Calculated properties

C5H9Cl4FeN2 (P21) / r2SCAN+rVV10 / electric field gradient Vzz at Fe: 1.13 ×10²¹ V/m² / quadrupole asymmetry parameter for iron: 0.31
CaPTe3 (P21/c) / r2SCAN+rVV10 / electric field gradient Vzz at Ca: -1.10 ×10²¹ V/m² / quadrupole asymmetry parameter for calcium: 0.92 / magnitude of CQ(Ca): 1.08 MHz / frequency of the uppermost Ca NQR line: 0.211 MHz / electric field gradient Vzz at P: 1.44 ×10²¹ V/m² / quadrupole asymmetry parameter for phosphorus: 0.17
AlS4ScZn (Imma) / r²SCAN / constant-volume specific heat capacity at 298 K: 0.583 J g⁻¹ K⁻¹
SiGe (100)/TaMoN interface / r²SCAN / interfacial energy: 0.88 J/m²
GaMn6N2Zn (Fm-3m) / r²SCAN / calculated E_gap: 0.00 eV
M-type LuTaO4 (C2/c) / r²SCAN / largest eigenvalue of κ_lat (r2SCAN, phonon BTE, T = 300 K): 6.79 W/m·K / κL(isotopically pure)/κL(natural) − 1 (r2SCAN, 300 K): 0.04 %
Y5Ni2Pd (I4/mcm) / r²SCAN / Ni–Ni nearest-neighbor distance: 2.62 Å / shortest Y–Ni bond length: 2.87 Å / shortest Y–Pd bond length: 3.16 Å
Li2MgFeF6 (P1) / r2SCAN+U / Fe magnetic moment: 3.44 Bohr magnetons